[DFT (PBEsol)] Li2BaZrO4 in I-42m: volume per atom = 13.8 A^3/atom